Computed values

formula, space group, method, remark, formation energy per atom [eV per atom]
Bi2Cu3O8, P21/c, r2SCAN+U, -, -0.80
TaNbInC, P-3m1, DFT-PBEsol, -, -0.49
RhIn3, Pnma, DFT-HSE06, doubtful: it includes the strain energy of another functional's geometry, -0.44
trirutile LiFe₂F₆, P4₂nm, r2SCAN+U, -, -2.74
RuAs₄, C222₁, DFT-r2SCAN, -, -0.25
Rb₂ZrBr₅Cl, I4mm, DFT-r2SCAN, -, -2.04
TlLaTe₄, P4/nbm, r2SCAN+rVV10, -, -0.90
Y₂PdSi₂, P4/mbm, DFT-r2SCAN, -, -0.91